marcasite-type RuAs<sub>2</sub> (Pnnm) / vdW-DF2 / ΔE<sub>f</sub> -0.20 eV/atom
tetragonal zircon BiVO4 (I41/amd) / r2SCAN+rVV10, corrected for spin-orbit coupling / ΔE<sub>f</sub> -2.06 eV/atom
Ag<sub>3</sub>NaBr<sub>3</sub>I (Cm) / r2SCAN+D3(BJ)-ATM (remark: doubtful: it includes the strain energy of another functional's geometry) / ΔE<sub>f</sub> -0.82 eV/atom
Cs2AgCo3F12 (C2/m) / r2SCAN+U / ΔE<sub>f</sub> -2.33 eV/atom
CuNi2In (I-4m2) / RPA@r2SCAN / ΔE<sub>f</sub> -0.07 eV/atom
Ta3Co (P4/mmm) / DFT (r2SCAN) / ΔE<sub>f</sub> -0.06 eV/atom
V2CP2 (C2/m) / HSE06+D3(BJ) / ΔE<sub>f</sub> -0.63 eV/atom
AlAu<sub>2</sub>Y<sub>2</sub> (P4/mbm) / DFT (r2SCAN) / ΔE<sub>f</sub> -0.81 eV/atom